Calculated properties

Formula; Space group; Theory; Result
Cu₂HgMnS₄; I4̄2m, tetragonal; r²SCAN; "unsigned quadrupole coupling constant (QCC) of Mn 16.7 MHz; highest-frequency Mn NQR line 5.00 MHz; main component V_zz of the EFG tensor at S 3.19 ×10²¹ V/m²; unsigned quadrupole coupling constant (QCC) of S 5.35 MHz; highest-frequency S NQR line 2.68 MHz"
CsLiTl₂Se₂; Pmc2₁, orthorhombic; r2SCAN+rVV10; "unsigned quadrupole coupling constant (QCC) of Li 0.255 MHz; highest-frequency Li NQR line 0.127 MHz"
RbHgInI₄; C2/m, monoclinic; r2SCAN+rVV10; "unsigned quadrupole coupling constant (QCC) of In 29.7 MHz; highest-frequency In NQR line 4.81 MHz"
CsHg₂S₂Cl; Pmmn, orthorhombic; r2SCAN+rVV10; "unsigned quadrupole coupling constant (QCC) of Cl 1.91 MHz; highest-frequency Cl NQR line 1.03 MHz"
CsBiZn2Cl8; R-3; r2SCAN+rVV10; "unsigned quadrupole coupling constant (QCC) of Bi 4.68 MHz; highest-frequency Bi NQR line 0.780 MHz; main component V_zz of the EFG tensor at Zn -5.13 ×10²¹ V/m²; (V_xx − V_yy)/V_zz at the Zn site 0.00; unsigned quadrupole coupling constant (QCC) of Zn 15.1 MHz; highest-frequency Zn NQR line 4.54 MHz"
SrLaGaO4; Cmcm; r²SCAN; "unsigned quadrupole coupling constant (QCC) of La 65.4 MHz; highest-frequency La NQR line 14.0 MHz; main component V_zz of the EFG tensor at Ga 4.77 ×10²¹ V/m²; (V_xx − V_yy)/V_zz at the Ga site 0.01; unsigned quadrupole coupling constant (QCC) of Ga 19.7 MHz; highest-frequency Ga NQR line 9.87 MHz"
CsLiOsH₆; Cm, monoclinic; r²SCAN; "unsigned quadrupole coupling constant (QCC) of Li 0.201 MHz; highest-frequency Li NQR line 0.108 MHz"
BaLaTi2O6; P4/mmm; r2SCAN+U; "unsigned quadrupole coupling constant (QCC) of La 5.45 MHz; highest-frequency La NQR line 1.17 MHz"
KLa2NbO6; C2/m; r²SCAN; "unsigned quadrupole coupling constant (QCC) of Nb 69.1 MHz; highest-frequency Nb NQR line 11.5 MHz"
V₆MoRu; Amm2, orthorhombic; r²SCAN; "unsigned quadrupole coupling constant (QCC) of Ru 19.7 MHz; highest-frequency Ru NQR line 5.38 MHz"
CaNiO3; P63mc; r2SCAN+U; "unsigned quadrupole coupling constant (QCC) of Ni 7.38 MHz; highest-frequency Ni NQR line 3.69 MHz; main component V_zz of the EFG tensor at O -12.2 ×10²¹ V/m²; (V_xx − V_yy)/V_zz at the O site 0.20; unsigned quadrupole coupling constant (QCC) of O 7.56 MHz; highest-frequency O NQR line 2.25 MHz"
Sr₂CaAu₄Zn₃; P4̄m2, tetragonal; r²SCAN; "unsigned quadrupole coupling constant (QCC) of Ca 1.42 MHz; highest-frequency Ca NQR line 0.305 MHz"
Cr₂AlB₂; Cmmm, orthorhombic; r²SCAN; "unsigned quadrupole coupling constant (QCC) of Al 2.67 MHz; highest-frequency Al NQR line 0.776 MHz; main component V_zz of the EFG tensor at B 0.41 ×10²¹ V/m²; (V_xx − V_yy)/V_zz at the B site 0.47; unsigned quadrupole coupling constant (QCC) of B 0.402 MHz; highest-frequency B NQR line 0.208 MHz"
BaGdAuS3; Cmcm; r²SCAN; "unsigned quadrupole coupling constant (QCC) of Gd 186 MHz; highest-frequency Gd NQR line 93.4 MHz"
Mg₃Ni₂Cu; Cmmm, orthorhombic; r²SCAN; "unsigned quadrupole coupling constant (QCC) of Cu 8.71 MHz; highest-frequency Cu NQR line 4.36 MHz"
PdBi₄; P4/nbm, tetragonal; r2SCAN+rVV10; "unsigned quadrupole coupling constant (QCC) of Bi 124 MHz; highest-frequency Bi NQR line 20.2 MHz"
Mg3N2; R-3c; r²SCAN; "unsigned quadrupole coupling constant (QCC) of N 0.220 MHz; highest-frequency N NQR line 0.165 MHz"
shandite-type Ni₃Sn₂S₂; R3̄m, rhombohedral; r²SCAN; "unsigned quadrupole coupling constant (QCC) of S 0.621 MHz; highest-frequency S NQR line 0.311 MHz"
TiTa2VC4; P2/m; r²SCAN; "unsigned quadrupole coupling constant (QCC) of V 0.856 MHz; highest-frequency V NQR line 0.182 MHz"
CrOF; Cmcm, orthorhombic; r2SCAN+U+rVV10; "unsigned quadrupole coupling constant (QCC) of O 1.21 MHz; highest-frequency O NQR line 0.330 MHz; main component V_zz of the EFG tensor at F -7.14 ×10²¹ V/m²; (V_xx − V_yy)/V_zz at the F site 0.91"
Rb₂ZnSn; Cmcm, orthorhombic; r²SCAN; "unsigned quadrupole coupling constant (QCC) of Zn 38.2 MHz; highest-frequency Zn NQR line 11.3 MHz; main component V_zz of the EFG tensor at Sn 1.51 ×10²¹ V/m²; (V_xx − V_yy)/V_zz at the Sn site 0.47"
La2Rh4GeAs3; P-4m2; r²SCAN; "unsigned quadrupole coupling constant (QCC) of Ge 44.2 MHz; highest-frequency Ge NQR line 7.36 MHz"
ScMg₈Pd₆; R3̄, rhombohedral; r²SCAN; "unsigned quadrupole coupling constant (QCC) of Pd 90.6 MHz; highest-frequency Pd NQR line 27.2 MHz"
HfNbCoSi₂; C2/m, monoclinic; r²SCAN; "unsigned quadrupole coupling constant (QCC) of Nb 45.3 MHz; highest-frequency Nb NQR line 6.98 MHz; main component V_zz of the EFG tensor at Co 5.16 ×10²¹ V/m²; (V_xx − V_yy)/V_zz at the Co site 0.65; unsigned quadrupole coupling constant (QCC) of Co 52.4 MHz; highest-frequency Co NQR line 10.7 MHz"